monoclinic GeN₃Cl (space group P2₁/m, #11) was studied in HSE06, where its theoretical smallest direct gap equals 4.016 eV.

Within M06-SX, MgZn3SeTe3 (space group P3m1) is found to have a theoretical smallest direct gap of 1.732 eV and a hole mass (harmonic mean over directions) of 0.304 m_e.

Within HSE06, orthorhombic ordered MgS₀.₂Se₀.₈ (space group Immm, #71) (P = 6 GPa) is found to have a theoretical smallest direct gap of 2.871 eV.

tetragonal In₂CrO₆ (space group I4̄2m, #121) (lattice parameters set to In₂MoO₆ values) was studied in HSE06, where its theoretical smallest direct gap equals 3.225 eV.

GaAl3P2As2 (space group Amm2) (at 4 GPa) was studied in PBEsol, where its theoretical smallest direct gap equals 1.269 eV.

monoclinic Ba₃SrPb₂S₈ (space group C2, #5) (lattice parameters set to Ba₃SrSn₂S₈ values) was studied in r2SCAN, where its theoretical smallest direct gap equals 1.945 eV.

Within HSE06+D3(BJ), trigonal HfPt₃S₈ (space group P3̄m1, #164) (+3% (0001) biaxial strain) is found to have a theoretical smallest direct gap of 1.349 eV, an energy relative to the unstrained cell of 24.23 meV/atom and a mean in-plane stress, positive in tension of 7.032 GPa.

tetragonal Li₂Mg₂SbP (space group P4mm, #99) was studied in r2SCAN, where its theoretical smallest direct gap equals 1.300 eV.